Computed values

Calculations on HfTi4Zn5 (P4/mmm) with r2SCAN yield a K of 117 GPa.

With r2SCAN, we obtain for Ba3Lu2O5Se (P4/mmm) a K of 73.9 GPa.

With r2SCAN, we obtain for rhombohedral Li15Ta16O48 (R3, #146) a K of 126 GPa.

Calculations on cubic Mg2ZrIr (F-43m, #216) with r2SCAN yield a K of 116 GPa.